## orthorhombic Y3Ir2Si3 [#63]
r²SCAN results
DOS at EF with SOC: 0.44 per eV per atom
atomization energy per atom with SOC: 5.94 eV atom⁻¹